First-principles data

Y6Cu8P8O3 (space group C222) by DFT-r2SCAN → nearest-neighbour Y–O distance 2.18 angstrom, first-neighbor distance r(P–P) 2.27 angstrom, nearest-neighbour Cu–P distance 2.34 angstrom, nearest-neighbour Y–P distance 2.94 angstrom
BaAlRuO6 (space group P312) by DFT-r2SCAN → nearest-neighbour Ru–O distance 1.88 angstrom, nearest-neighbour Al–O distance 1.89 angstrom, nearest-neighbour Ba–O distance 2.71 angstrom
BaAgNbSe4 (space group #11) by r2SCAN+rVV10 → nearest-neighbour Nb–Se distance 2.39 angstrom, nearest-neighbour Ag–Se distance 2.61 angstrom, nearest-neighbour Ba–Se distance 3.26 angstrom
ZrSn3 (space group Cmcm) by DFT-r2SCAN → first-neighbor distance r(Sn–Sn) 2.89 angstrom, nearest-neighbour Zr–Sn distance 3.06 angstrom
EuHfSi2O7 (space group #5) by DFT-r2SCAN → nearest-neighbour Si–O distance 1.61 angstrom, nearest-neighbour Hf–O distance 2.05 angstrom, nearest-neighbour Eu–O distance 2.38 angstrom
Pt3Cu2 (space group #164) by DFT-r2SCAN → nearest-neighbour Pt–Cu distance 2.64 angstrom
Y4N3 (space group R-3m) by r2SCAN+rVV10 → nearest-neighbour Y–N distance 2.34 angstrom
YAg2Zn5 (space group #71) by DFT-r2SCAN → nearest-neighbour Ag–Zn distance 2.57 angstrom, nearest-neighbour Y–Ag distance 3.18 angstrom
Rb3ScNp2S6 (space group C2/m) by r2SCAN+rVV10 → nearest-neighbour Sc–S distance 2.65 angstrom, nearest-neighbour Np–S distance 2.82 angstrom, nearest-neighbour Rb–S distance 3.27 angstrom
RbEu2F8 (space group #12) by DFT-r2SCAN → nearest-neighbour Eu–F distance 2.23 angstrom, nearest-neighbour Rb–F distance 2.87 angstrom
Sr2MnPt4Si3 (space group #115) by DFT-r2SCAN → nearest-neighbour Pt–Si distance 2.43 angstrom, nearest-neighbour Mn–Pt distance 2.54 angstrom, nearest-neighbour Sr–Pt distance 3.27 angstrom
ZnGa2AlAs4 (space group #121) by DFT-r2SCAN → nearest-neighbour Zn–As distance 2.44 angstrom, nearest-neighbour Al–As distance 2.45 angstrom, nearest-neighbour Ga–As distance 2.45 angstrom